Calculations on monoclinic Ca4YScS6 (space group #12) with r2SCAN yield a volume of 21.5 Å3/atom.

Calculations on monoclinic MgCdZnO3 (space group #11) with PBEsol yield a volume of 10.7 Å3/atom.